DFT results

crystal, symmetry, system, theory, remark, result
Cu6ZnIn, P-6m2, -, r²SCAN, -, colour CIELAB (L*) 90; colour CIELAB (a*) 3; colour CIELAB (b*) 21; colour CIELAB (C*) 21
AmK2Cl8, No. 12, -, r²SCAN+rVV10, -, magnetic moment 0.5 μB/atom
ZrNBr, No. 59, -, r²SCAN+rVV10, -, vibrational free energy (50 K) 53 meV/atom; vibrational free energy (100 K) 49 meV/atom; vibrational free energy (200 K) 34 meV/atom; vibrational free energy (298 K) 10 meV/atom; vibrational free energy (600 K) -102 meV/atom; vibrational free energy (1000 K) -307 meV/atom
SiP, No. 84, -, r²SCAN, -, bulk modulus 35 GPa
ZnMgTe2, No. 122, "point defect Te_i, under the most favorable growth conditions for the defect", r²SCAN+rVV10 with HSE06 band edges, further charges may be stable, formation energy with Fermi level at valence band top (charge +2) 1.29 eV; formation energy with Fermi level at valence band top (charge +1) 1.64 eV; formation energy with Fermi level at valence band top (charge 0) 1.88 eV; formation energy with Fermi level at valence band top (charge -1) 4.35 eV; formation energy with Fermi level at valence band top (charge -2) 6.97 eV
YCuZnSi2, I-4m2, -, r²SCAN, -, interband ε2 (0.5 eV) 70; interband ε2 (0.75 eV) 41; interband ε2 (1 eV) 25; interband ε2 (1.25 eV) 25; interband ε2 (1.5 eV) 23; interband ε2 (2 eV) 18
C11H5AuCl2F5N, No. 2, -, r²SCAN+rVV10, -, volume 13 Å³/atom
InCuHf, No. 216, -, GGA-PBEsol, -, magnetic moment 0.0 μB/atom